Calculated properties

Crystal & Space group & Method & Remark & Formation energy [eV per atom] & measured \\
\hline
orthorhombic ordered Cd$_{0.25}$Hg$_{0.75}$S$_{0.25}$Te$_{0.75}$ & Pmm2, #25 & PBEsol & - & -0.22 & - \\
cubic CdCa$_2$H$_6$ & Fm$\bar{3}$m, #225 & r²SCAN & - & -0.23 & - \\
hexagonal Ga$_3$PtSc$_3$Ge$_2$ & P$\bar{6}$2m, #189 & r²SCAN & - & -0.84 & - \\
monoclinic AmFr$_4$O$_4$ & C2/m, #12 & r²SCAN+rVV10 & - & -1.88 & - \\
tetragonal ordered AgGa$_{0.5}$Al$_{0.5}$S$_2$ & I$\bar{4}$, #82 & r²SCAN & - & -0.77 & - \\
rhombohedral GaAsO$_3$ & R3m, #160 & r²SCAN & - & -1.59 & - \\
orthorhombic AuV$_3$N & Cmmm, #65 & r²SCAN & - & -0.70 & - \\
rhombohedral CuLaO$_3$ & R$\bar{3}$c, #167 & r²SCAN & - & -2.27 & - \\
monoclinic Bi$_2$PtNiO$_8$ & P2/m, #10 & optPBE-vdW & doubtful: it includes the strain energy of another functional's geometry & -0.88 & - \\
cubic Na$_2$Ge$_2$O$_3$ & I2$_1$3, #199 & r²SCAN & - & -1.55 & - \\
rhombohedral ordered ZnSe$_{0.5}$S$_{0.5}$ & R3m, #160 & r²SCAN & - & -0.90 & - \\
TlHBr & Immm & r²SCAN & - & -0.68 & - \\
triclinic Sr$_2$HF$_{10}$P & P$\bar{1}$, #2 & r²SCAN & - & -3.28 & - \\
hexagonal AlPdTi & P$\bar{6}$2m, #189 & MACE-MPA-0 (machine-learned potential) & - & -0.65 & - \\
tetragonal GaNi$_3$Pt$_4$ & I4/mmm, #139 & HSE06 & doubtful: it includes the strain energy of another functional's geometry & -0.50 & - \\
tetragonal TcTlCsFCl$_5$ & P4$_2$mc, #105 & r²SCAN & - & -1.45 & - \\
trigonal MoTi$_2$S$_5$Se & P3m1, #156 & r²SCAN+rVV10 & - & -1.26 & - \\
rhombohedral NiTi$_3$Sb$_2$P$_6$O$_{24}$ & R3, #146 & r²SCAN+U & - & -2.47 & - \\
monoclinic Al$_2$VO$_7$H$_3$ & C2/m, #12 & r²SCAN & - & -2.34 & - \\
orthorhombic Ga$_6$Cu$_6$Th & Immm, #71 & PBEsol & - & -0.29 & - \\
monoclinic UCrI$_6$ & C2/m, #12 & r²SCAN+U+rVV10 & - & -0.87 & - \\
orthorhombic Al$_5$InFe$_6$Ba$_6$Li$_{12}$As$_{16}$P$_2$ & Pmm2, #25 & r²SCAN & - & -0.84 & - \\
garnet-type Al$_2$Co$_3$Si$_3$O$_{12}$ & - & r²SCANh & - & -2.64 & - \\
hexagonal Zn$_3$Ag$_6$Ba$_2$ & P$\bar{6}$2m, #189 & r²SCAN & - & -0.14 & - \\
scheelite calcium tungstate & - & revTPSS & - & -2.61 & formation enthalpy -1645.2 kJ/mol (single crystal, 298 K) \\
AgTa2S4 & P-3m1 & r²SCAN+rVV10 & - & -1.00 & - \\
cubic Rh$_4$MgY & F$\bar{4}$3m, #216 & r²SCAN & - & -0.56 & - \\
Cu2CdGeTeSe3 & Cm & r²SCAN+rVV10 & - & -0.34 & - \\
CuGaMo2O8 & C2/c & r²SCAN & - & -1.89 & - \\
tetragonal Sr$_3$SbSe$_4$ & I4/mmm, #139 & r²SCAN+rVV10 & - & -1.75 & - \\
tetragonal AlRh$_4$Y$_2$Ge$_3$ & P$\bar{4}$m2, #115 & BEEF-vdW & - & -0.86 & - \\
K4Al3Si3O12Cl & P-43n & r²SCAN & - & -2.95 & - \\